We ran HSE06 + SOC on the In0.4375Al0.125Ga0.4375P–Zn0.625Mg0.375Se heterointerface grown on GaAs(110) and found that its VBO (In0.4375Al0.125Ga0.4375P − Zn0.625Mg0.375Se) is 0.687 eV, its calculated band gap of In0.4375Al0.125Ga0.4375P is 2.121 eV and its calculated band gap of Zn0.625Mg0.375Se is 2.685 eV.

When N on Se's site in K3NbSe4 [Pnma] (site 4c at 0.19 0.25 0.76) is calculated with r2SCAN+rVV10 with HSE06 band edges (remark: further charges may be stable), the number of unpaired electrons per defect of charge 0 is 1 and the number of unpaired electrons per defect of charge -1 is 0.00.

We ran DFT-PBEsol on tetragonal RhTaHf3 [I4mm, no. 107] and found that its total magnetic moment per atom is 0.00 μ_B/atom.

We ran r2SCAN+rVV10 with HSE06 band edges on F-43m GaAs(110) on Fd-3m MgAl2O4(110) and found that its VBO (GaAs − MgAl2O4) is 4.06 eV and its CBO (GaAs − MgAl2O4) is -1.90 eV.

When orthorhombic Al5Ag7Sr [Imm2, no. 44] is calculated with DFT-r2SCAN, the n(Ag 4d) per atom summed over filled states is 9.8, the silver 4d band centre (filled states only, Fermi level at zero) is -5.42 eV, the n(Al 3p) per atom summed over filled states is 2.7 and the aluminum 3p band centre (filled states only, Fermi level at zero) is -3.57 eV.

We ran r2SCAN+rVV10 on rhombohedral BiSm3Rb4S8 [R-3m, no. 166] (remark: 4f levels left out) and found that its calculated E_g is 2.61 eV.

We ran PET-OMat-S (machine-learned potential) on monoclinic hafnium oxide [C2/m, no. 12] and found that its lowest zone-center optical phonon frequency (negative if imaginary) is 121.7 1/cm.

We ran DFT-PBEsol on orthorhombic Ag2RbKO4 [Amm2, no. 38] (P = 5 GPa) and found that its volume per atom is 16.3 Å³ per atom.

We ran r2SCAN+U on rhombohedral manganese(IV) sulfate [R3, no. 146] and found that its E above hull is 47 meV/atom and its theoretical density is 3.03 g/cm3.

We ran r2SCAN with HSE06 band edges on the Cu vacancy in tetragonal CuBaSeF [P4/nmm, no. 129] (at the chemical potential limit most favorable to the defect) and found that its defect formation energy at the valence band maximum (q = 0) is 0.38 eV and its defect formation energy at the valence band maximum (q = -1) is 0.48 eV.

We ran DFT-r2SCAN on Cr on O-terminated diamond(001) and found that its areal energy density of the interface is -2.30 J/m².

When orthorhombic Cd4TeSe3 [Pmm2, no. 25] is calculated with r2SCAN+rVV10, the volume per atom is 29.8 Å³ per atom.